[HLE17] Cd5ZnS4Se2 [Cm]: hole eff. mass (directional harmonic avg.) = 0.551 mₑ
[r2SCAN+U] BaCo3P4O14 [P21/c]: elastic modulus c11 = 149 GPa, elastic modulus c12 = 58.1 GPa, elastic modulus c13 = 66.7 GPa, elastic modulus c22 = 128 GPa, elastic modulus c23 = 58.9 GPa, elastic modulus c33 = 195 GPa
[r2SCAN meta-GGA] α-Ta2C [P-3m1]: real part of the dielectric constant at a wavelength of 633 nm = 4.8, imaginary part of the dielectric constant at a wavelength of 633 nm = 20
[r2SCAN meta-GGA] IrCaP [I41md]: V/N = 19.1 Å³ per atom
[DFT (PBEsol)] RuLu2LiO6 [P21/c], -0.8% uniaxial strain along [010]: V/N = 10.7 Å³ per atom
[r2SCAN+U shifted to the HSE06 gap] MnZnMg30O32 [P4/mmm]: long-wavelength refractive index = 1.71, high-frequency dielectric constant = 2.92, refractive index at 589 nm = 1.73, long-wavelength Δn = 0.000, birefringence (λ = 589 nm) = 0.000, Abbe number V_d = 62
[r2SCAN meta-GGA] SnSr4Te5 [I4/mmm], -1.5% uniaxial strain along [001] (remark: without LO-TO splitting): highest-frequency Γ mode without LO–TO splitting = 150 cm⁻¹
[DFT (PBEsol)] PbGe3Si14C2 [Pm], -1% biaxial strain in the (100) plane: V/N = 19.1 Å³ per atom
[r2SCAN meta-GGA] hcp Pt [P63/mmc]: ρ_calc = 20.96 g/cm³, mean nearest-neighbour distance = 2.737 Å, a = 2.737 Å, unit cell dimension c = 4.766 Å, ⟨d_NN⟩ (Pt site, 12-fold coordination) = 2.798 Å; vs experimental value: Pt (cubic, Fm-3m): density 21.5 g/cm³ (298 K)
[DD-RSH-CAM] aluminum tetraoxycarbide (Al4CO4) [Cmc21], substitutional N on the C site (remark: further charges may be stable): (+/0) donor level above the valence band = 5.89 eV, (+/0) donor level below the conduction band = 0.83 eV, (0/-) acceptor level above the valence band = 6.55 eV, (0/-) acceptor level below the conduction band = 0.17 eV
[r2SCAN meta-GGA] Ru2Y5O12 [C2/m], at 600 K: frequency at 50% cumulative lattice thermal conductivity for 100 nm grains = 88 cm⁻¹, frequency at 90% cumulative lattice thermal conductivity for 100 nm grains = 282 cm⁻¹
[r2SCAN+U] low-temperature 2H-barium manganite: E_above_hull = 0.0 meV atom⁻¹, ρ_calc = 5.79 g/cm³; vs experimental value: BaMnO3 (β, hexagonal, P63/mmc): density 6.07 g/cm³ (pycnometry)